Compound & Symmetry & System & Theory & Remark & Result \\
\hline
K6Au4BrCl & I4/mmm & - & DFT-r2SCAN & - & minimum optical phonon frequency ω$_{min}$ at the Γ point (imaginary modes negative) 14.74 cm^-1 \\
non-crystalline Al$_2$O$_3$–Nb$_2$O$_5$–MgO–HfO$_2$ (28.8 mol% Al$_2$O$_3$, 22.7 mol% Nb$_2$O$_5$, 27.3 mol% MgO, 21.2 mol% HfO$_2$) & - & - & r2SCAN+rVV10 & a learned potential made the glass & density 4.69 g/cm^3 \\
tetragonal CdZnTe$_2$ (112) [zincblende (110)] with a zircon-type ZrSiO$_4$ (110) overlayer & - & - & r2SCAN+rVV10 & - & work of separation per unit area 0.56 J/m2; shortest distance across the interface 2.00 angstrom; interfacial dipole 0.16 eV \\
strontium gold bromide (SrAu$_2$Br$_8$) & I422, no. 97 & - & r2SCAN+rVV10 shifted to the HSE06 gap & - & theoretical absorption threshold measured from the band-gap energy 0.19 eV; absorption threshold for vertical transitions at α = 10 μm⁻¹ 2.10 eV; 589 nm absorption coefficient due to k-conserving transitions 10 per μm; ideal solar conversion efficiency of a 0.5 micron thick PV cell without phonon-assisted absorption 24.7 % \\
CoO$_5$S & C2/c, no. 15 & - & r2SCAN+U & - & Co 3d PDOS per atom integrated over occupied states 6.8; band center ε_3d − E$_{VBM}$ of occupied Co states -4.47 eV; S 3p PDOS per atom integrated over occupied states 1.2; band center ε_3p − E$_{VBM}$ of occupied S states -6.32 eV; O 2p PDOS per atom integrated over occupied states 4.8; band center ε_2p − E$_{VBM}$ of occupied O states -3.08 eV \\
Fr2CuMnS4 & Fddd & - & r2SCAN+rVV10 & - & electron DOS mass m$_{de}$ 1.0 mₑ; effective density of states in the conduction band at 300 K 2.6e+19 per cm³; CB1–CB2 separation within the CBM spin channel 0.00 eV; separation between the spin-up and spin-down conduction band minima 0.95 eV; hole eff. mass 0.96 mₑ; effective hole mass for density of states calculations 2.9 mₑ \\
ZrTiGa & P4/nmm & - & DFT-r2SCAN & - & ρλ along the worst axis 34.2 ×10⁻¹⁶ Ω m²; transport spin polarisation 6 % \\
barium nickel germanide (BaNiGe) & Pnma, no. 62 & double counting: fixed, bands: r2scan, kelvin: 600 & r2SCAN+DMFT at 600 K with a fixed double counting, paramagnetic & - & band gap of the paramagnetic state from DMFT 0.0 eV; DMFT quasiparticle mass enhancement m*/m$_b$ 1.16; DMFT Sommerfeld coefficient per mole of formula units 6.0 mJ/(mol K²); largest persistent on-site moment along one axis in the paramagnetic DMFT solution 0.07 μ_B; largest DMFT instantaneous local moment m$_{inst}$ along the spin quantisation axis 0.96 μ_B \\
NiKPO$_4$ & Pna2$_1$, no. 33 & - & r2SCAN+U shifted to the HSE06 gap & - & a-axis refractive index at 589 nm 1.62; refractive index n along [010] at λ = 589 nm 1.63; refractive index for 589 nm light polarised parallel to the c-axis 1.65 \\
hafnium sulfide (Hf$_2$S$_3$) & C2/m, no. 12 & - & DFT-PBEsol & - & electronic density of states near the Fermi level (within about 0.2 eV) 0.389 states/eV per atom \\
CaMg4Si3 & P4/mmm & - & DFT-r2SCAN & - & electronic DOS at the Fermi energy 0.18 per eV per atom \\
tantalum indium boride (Ta$_2$InB) & P6$_3$/mmc, no. 194 & - & DFT-r2SCAN & - & shear modulus of elasticity 107 GPa; Young's modulus E 266 GPa; Poisson coefficient 0.24; density 12.5 g/cm^3; bulk modulus (K) 169 GPa; universal anisotropy index A^U 0.05 \\
bismuth indium telluride (BiInTe$_2$) & R$\bar{3}$m, no. 166 & (0001) surface plane, terminated by a half layer of In, with Te beneath & r2SCAN+rVV10 & - & E$_{surf}$ 0.35 J/m2 \\
strontium manganese oxide (Sr$_5$Mn$_5$O$_{13}$) & P4/m, no. 83 & neutral strontium vacancy, 1a site (0, 0, 0), Sr-rich conditions & r2SCAN+U & - & formation energy E$_f$ 8.09 eV \\
intermetallic Li$_4$Ra$_3$Bi$_4$ & Immm, no. 71 & - & r2SCAN+rVV10 & - & density 7.27 g/cm^3; decomposition energy ΔE$_d$ (compound minus competing phases) 6 meV per atom; cohesive energy 2.84 eV atom⁻¹; DOS(E$_F$) 0.11 per eV per atom \\
thallium lithium manganese hydride (Tl$_2$LiMnH$_6$) & P$\bar{3}$m1, no. 164 & P = 4 GPa & DFT-HSE06 & - & magnetic moment 0.20 μB/atom \\